With PBEsol+DMFT, we obtain for Pd<sub>6</sub>CuNiZn<sub>4</sub> [I4/mmm] a largest long-lived d-shell local moment in the paramagnetic state of 0.770 Bohr magnetons and a largest unscreened (instantaneous) d-shell local moment of 1.015 Bohr magnetons.

Calculations on free carriers (electrons) in LiYCu<sub>2</sub>P<sub>2</sub> [P-3m1] with r²SCAN+SOC (remark: The undoped crystal's own electrons and holes change the coefficient by 10 μV/K or more up to 10²⁰ per cm³ at 300 K, up to 10²¹ at 600 K and up to 10²¹ at 900 K, and the second set's often at heavier doping and lower temperature too. Those values hang on the overlap, and on giving electrons and holes the same relaxation time. r2SCAN can close a real gap. HSE06 gives these bands no gap) yield a Seebeck coefficient at 900 K and a carrier concentration of 1e+18 cm⁻³ of -13 uV/K, a Seebeck coefficient at 900 K and a carrier concentration of 1e+19 cm⁻³ of -13 uV/K, a Seebeck coefficient at 900 K and a carrier concentration of 1e+20 cm⁻³ of -17 uV/K and a Seebeck coefficient at 900 K and a carrier concentration of 1e+21 cm⁻³ of -35 uV/K.

With r²SCAN+U+rVV10, we obtain for C<sub>2</sub>H<sub>9</sub>MnNO<sub>7</sub>P<sub>2</sub> [Cc] a ΔE<sub>hull</sub> of 96 meV/atom and a crystal density of 2.43 g cm⁻³.

Calculations on Y<sub>3</sub>Al<sub>2</sub>Ge<sub>4</sub> [C2/m] with r2SCAN yield a g(E<sub>F</sub>) of 0.37 per eV per atom.

Calculations on C<sub>10</sub>H<sub>20</sub>O<sub>2</sub> [P2<sub>1</sub>] with r²SCAN+rVV10 yield a bulk modulus of 12 GPa.

With r²SCAN+U, we obtain for trigonal IrMnCeO6 [P-31c] a net magnetization of 0.2 μ_B/atom.

Calculations on MoIr3 on GaP(001) with r²SCAN with HSE06 band edges (remark: this method failed its lab check) yield an electron barrier height of 1.07 eV and a hole barrier height of 1.16 eV.

Calculations on P vacancy in Li2Mg2P3O9N [P213] (in equilibrium with the phases into which the crystal would decompose) with r²SCAN with HSE06 band edges yield an energy of formation for net charge +1 with the electron chemical potential at the VBM of 7.52 eV, an energy of formation for net charge 0 with the electron chemical potential at the VBM of 11.24 eV, an energy of formation for net charge -2 with the electron chemical potential at the VBM of 17.03 eV and an energy of formation for net charge -3 with the electron chemical potential at the VBM of 21.14 eV.

With r²SCAN+SOC, we obtain for a neutral Mo vacancy (site 5 of 7) in W2Mo13 [P-1] (30-atom cell, Mo-rich) (remark: doubtful: it includes the strain energy of another functional's geometry) a formation energy E<sub>f</sub> of 3.3 eV.

Calculations on hexagonal La2O2S [P-3m1] (at 600 K) with r2SCAN yield a frequency at 50% cumulative lattice thermal conductivity for 100 nm grains of 76 cm-1 and a frequency at 90% cumulative lattice thermal conductivity for 100 nm grains of 153 cm-1.

With r²SCAN+U, we obtain for Li<sub>8</sub>Mn<sub>3</sub>Ge<sub>4</sub>O<sub>15</sub> [P1] a formation energy of -2.1 eV per atom.

With r2SCAN, we obtain for ordered SnAs<sub>0.5</sub>P<sub>0.5</sub> [R-3m] a g(E<sub>F</sub>) of 0.31 per eV per atom.

With r²SCAN+rVV10, we obtain for W<sub>2</sub>C(101) on a CuNbO<sub>3</sub>(110) substrate (remark: this method failed a lab check: work of separation) a separation work of 2.81 J m⁻².

With r²SCAN+rVV10, we obtain for La6BiSe5 [C2/m] an elastic tensor component C<sub>11</sub> of 116 GPa, an elastic tensor component C<sub>12</sub> of 38.3 GPa, an elastic tensor component C<sub>13</sub> of 56.6 GPa, an elastic tensor component C<sub>22</sub> of 117 GPa, an elastic tensor component C<sub>23</sub> of 57.3 GPa and an elastic tensor component C<sub>33</sub> of 97.7 GPa.

With r2SCAN, we obtain for Ba<sub>4</sub>TiRu<sub>3</sub>O<sub>12</sub> (10-11) [R-3m] (terminated by Ti over Ba and, on the other side, terminated by Ba over O) an average surface energy of 1.13 J m⁻² and a half the trace of the mean surface stress tensor (tensile positive) of 0.0 N/m.

With PBEsol, we obtain for Ru4Cu [Immm] a density of states N(E) averaged over approximately E<sub>F</sub> ± 0.2 eV of 1.012 states/eV per atom.

With HSE06+BSE, we obtain for Mg<sub>3</sub>P<sub>2</sub>O<sub>8</sub> [Cmce] ((001)-plane biaxial strain: +2%) a binding energy of the lowest zero-momentum exciton of 0.872 eV and an index of refraction n at a wavelength of 589 nm accounting for electron-hole attraction of 1.707. Experiment gives unstrained Mg3P2O8 (farringtonite, P21/c) a refractive index of 1.544 (at 589 nm, middle principal value).

Calculations on AgAu<sub>2</sub>VSe<sub>4</sub> [P-42m] with PBEsol+DMFT yield a largest long-lived d-shell local moment in the paramagnetic state of 0.157 Bohr magnetons and a largest unscreened (instantaneous) d-shell local moment of 1.781 Bohr magnetons.

With Boltzmann equation in r²SCAN, we obtain for Sr3P4 [Fdd2] (temperature: 300) a r2SCAN BTE lattice thermal conductivity at 300 K, averaged over x, y and z of 2.31 W/(m·K), a 300 K lattice thermal conductivity (LTC) in the lowest-κ direction from r2SCAN Boltzmann transport calculations of 2.01 W/(m·K), a ratio of maximum to minimum directional lattice thermal conductivity at 300 K from the Boltzmann transport equation with the r2SCAN functional of 1.28, a mean relative phonon linewidth at 300 K (BTE, r2SCAN) of 2.04 % and a ratio of coherence conductivity κ<sub>c</sub> to total lattice thermal conductivity κ<sub>L</sub> at 300 K (BTE with the r2SCAN functional) of 6.41 %.

Calculations on FeIr<sub>5</sub> [Amm2] with r2SCAN yield a g(E<sub>F</sub>) of 0.92 per eV per atom.

Calculations on Li<sub>3</sub>Pb<sub>2</sub>PaSe<sub>6</sub> [C2/m] with r²SCAN+rVV10 yield a mean atoms-in-molecules (AIM) charge on Li of 0.91 e, a mean atoms-in-molecules (AIM) charge on Pb of 0.96 e, a mean atoms-in-molecules (AIM) charge on Pa of 2.16 e and a mean atoms-in-molecules (AIM) charge on Se of -1.13 e.

Calculations on ScTc2Be9 [P63/mmc] with r2SCAN yield a formation energy of -0.3 eV per atom.

With HSE06, we obtain for Ba<sub>3</sub>P<sub>4</sub>O<sub>13</sub> [P-1] an ε<sub>inf</sub> of 2.60, a refractive index n of 1.61, an optical anisotropy Δn of 0.022, a below-gap reflectance of 0.055 and an electronic polarisability of 25.2 Å³ per formula unit.

Calculations on Rb<sub>2</sub>HfCl<sub>4</sub>Br<sub>2</sub> [C2/m] (in the unit cell of Cs<sub>2</sub>HfCl<sub>4</sub>Br<sub>2</sub>) with r²SCAN0 yield a calculated bandgap of 6.1 eV.